First-principles data

Sc2RuIr in Fm-3m; TASK; theoretical VBM–CBM gap: 0.00 eV
BaAg2Pb2 in I4/mmm; r2SCAN-L; theoretical VBM–CBM gap: 0.00 eV
delafossite copper aluminum dioxide in R-3m, under uniaxial strain of -2% in the [0001] direction; DFT-LDA; theoretical VBM–CBM gap: 2.17 eV
Al4InGaP4As2 in Cm, +3% uniaxial strain along [001]; r2SCAN meta-GGA; theoretical VBM–CBM gap: 1.65 eV
YbMnO4 in I41/amd; HSE06 hybrid DFT; theoretical VBM–CBM gap: 2.40 eV
Cs2RbGdF6 in P21/c; HSE06 hybrid DFT; theoretical VBM–CBM gap: 8.12 eV
VTaSiC3 in P3m1, +1% strain along [1-100], no Poisson relaxation; optB88-vdW; theoretical VBM–CBM gap: 0.00 eV
D022 TaNi3 in I4/mmm; r2SCAN meta-GGA; theoretical VBM–CBM gap: 0.00 eV
Nb4CrMoB4 in P4/m; DFT-LDA; theoretical VBM–CBM gap: 0.00 eV
K2NaLiCu4Se4 in C2/m; rMS-RPBEl; theoretical VBM–CBM gap: 0.42 eV
LaCoIrO6 in P312; r2SCAN+U; theoretical VBM–CBM gap: 0.62 eV
C6Br4O6Ru2 in C2/m, at a pressure of 8 GPa; PBE0; theoretical VBM–CBM gap: 4.09 eV